[PET-MAD-S 1.6 (machine-learned potential)] cubic Pd7Te (Fm-3m): minimum optical phonon frequency ω_min at the Γ point (imaginary modes negative) = 35.39 cm⁻¹
[DFT (r2SCAN)] rhombohedral Ba2Zn15In2 (R-3m): cell volume per atom = 18.4 Å³/atom
[DD-RSH-CAM] rhombohedral Sr3WO6 (R-3), Sr_i (remark: further charges may be stable): ε(+/2+) − E_v = 4.54 eV, E_c − ε(+/2+) = 1.82 eV
[DFT (r2SCAN)] Ca2MgMoN4 (Pmn21): hull distance = 35 meV per atom, E_coh per atom = 4.94 eV/atom, theoretical density = 3.48 g/cm3
[DFT (r2SCAN)] cubic TiCoCuGa (F-43m): number of 4s electrons per gallium atom in filled states = 1.2, gallium 4s band centre (filled states only, Fermi level at zero) = -7.73 eV, number of 4p electrons per gallium atom in filled states = 2.9, gallium 4p band centre (filled states only, Fermi level at zero) = -3.67 eV
[r2SCAN shifted to the HSE06 gap] tetragonal Rb2CdSnO4 (I-4): photon energy at which the direct absorption coefficient reaches 1 μm⁻¹ = 3.22 eV, computed absorption threshold measured from the band-gap energy = 0.04 eV, photon energy at which the direct absorption coefficient reaches 10 μm⁻¹ = 3.97 eV, α_dir(589 nm) = 0.00 per μm, η_max of an ideal 0.5 μm thick solar cell (direct transitions only) = 2.6 %
[DFT (r2SCAN)] trigonal Zr30In5CBi18 (P-31m): bulk modulus K = 100 GPa
[HSE06 with spin–orbit coupling] interface of InAs0.375Sb0.625 with In0.5625Ga0.4375Sb (substrate: InAs0.375Sb0.625(001)) (remark: a layer has next to no gap): conduction band offset ΔE_c (positive if lower in the first layer) = 0.323 eV, valence band offset ΔE_v (positive if lower in the second layer) = -0.151 eV, computed E_g(first layer) = -0.0267 eV, computed E_g(second layer) = 0.145 eV
[DFT (r2SCAN)] KIO3 (R3), neutral O vacancy (site 3 of 4), 40-atom cell, from the pure elements: defect formation energy = 1.69 eV
[HSEsol] tetragonal CsKLiCuTe2 (P-4m2): cell volume per atom = 29.7 Å³/atom
[r2SCAN with HSE06 band edges] monoclinic Mg2Si2As3P (C2), Ni_Mg: ZPL (h⁺ capture at q = -1) = 1.15 eV, reorganisation energy λ for hole capture by a centre of charge -1 = 0.15 eV, mean phonon energy of the q → q + 1 hole-capture transition with q = -1 = 28 meV, lower bound to the Huang-Rhys S factor for hole capture at a centre in charge state -1 = 5.5, classical barrier for nonradiative hole capture in charge state -1 = 1.64 eV, photoluminescence peak energy for radiative recombination of a valence-band hole with the defect in charge state -1 = 1.00 eV
[AM05] monoclinic CuInSO (C2/m): electron effective mass = 0.26 mₑ
[r2SCAN with spin–orbit coupling] monoclinic Cu2ZrTe2Se (C2/m) (remark: The undoped crystal's own electrons and holes change the coefficient by 10 μV/K or more up to 10¹⁸ per cm³ at 300 K, up to 10¹⁹ at 600 K and up to 10²⁰ at 900 K, and the second set's often at heavier doping and lower temperature too. Those values hang on the gap, and on giving electrons and holes the same relaxation time. r2SCAN usually makes a gap too narrow. HSE06 gives these bands a gap of 0.60 eV): largest principal value of the undoped σ/τ tensor at room temperature = 0.041 ×10¹⁸ per Ω m s, largest principal value of the undoped σ/τ tensor at 600 K = 1.1 ×10¹⁸ per Ω m s, largest principal value of the undoped σ/τ tensor at 900 K = 3.8 ×10¹⁸ per Ω m s, undoped σ/τ along the second-best conducting axis at room temperature = 0.0091 ×10¹⁸ per Ω m s, undoped σ/τ along the second-best conducting axis at 600 K = 0.24 ×10¹⁸ per Ω m s, undoped σ/τ along the second-best conducting axis at 900 K = 0.86 ×10¹⁸ per Ω m s
[hybrid DFT (HSE06)] trigonal Mg7Zn2As2Te6 (P-3m1): computed lowest direct bandgap = 1.61 eV
[DFT (r2SCAN)] tetragonal VMnCoAl (P4mm): magnetization = 0.047 T, spin polarisation at the Fermi level = 71 %
[r2SCAN+rVV10] amorphous Hf42Ti35La18Si5 oxide (remark: a learned potential made the glass): Cahill-Pohl minimum thermal conductivity at room temperature = 0.91 W/(m·K), high-temperature amorphous limit of thermal conductivity (Cahill–Pohl) = 1.0 W/(m·K), P-wave velocity V_P = 4.83 km s⁻¹, transverse acoustic velocity = 2.51 km s⁻¹
[hybrid DFT (HSE06)] CeAl(BO3)2 (R-3): computed energy band gap = 4.57 eV
[hybrid DFT (HSE06)] orthorhombic Zr3N4: ε_inf = 8.68, lowest zone-center optical phonon frequency = 63 cm⁻¹, maximum phonon frequency ω_max at Γ (with NAC) = 796 cm⁻¹
[DFT (r2SCAN)] Sc3Pt4 (R-3): ε_2 at 0.5 eV excluding the intraband (Drude) term = 104, ε_2 at 0.75 eV excluding the intraband (Drude) term = 68, ε_2 at 1 eV excluding the intraband (Drude) term = 49, ε_2 at 1.25 eV excluding the intraband (Drude) term = 34, ε_2 at 1.5 eV excluding the intraband (Drude) term = 23, ε_2 at 2 eV excluding the intraband (Drude) term = 19
[DFT (r2SCAN)] Sc3RuAl3Sn2 (P-62m): bulk modulus K = 90 GPa
[DFT (PBEsol)] Cd2Hg2ZnSe5 (I-4m2): cell volume per atom = 27.3 Å³/atom
[r2SCAN+rVV10] monoclinic Sn3WO6 (C2/c): cell volume per atom = 16.2 Å³/atom
[DFT (r2SCAN)] rhombohedral Pr5Fe2B6 (R-3m) (remark: 4f moments left out): magnetic moment = 0.00 μ_B/atom
[r2SCAN with HSE06 band edges] In2TeO6 (P321), In vacancy, site 3f at 0.71 0 0.5: no. of unpaired electrons for defect charge -2 = 1, no. of unpaired electrons for defect charge -3 = 0.00